Crystal & Symmetry & Theory & E_form [eV/atom] & experimental value \\
\hline
diiron silicide (Fe2Si) & P-62m & r²SCAN & -0.22 & Fe2Si (phase not stated): formation enthalpy -77.9 kJ/mol \\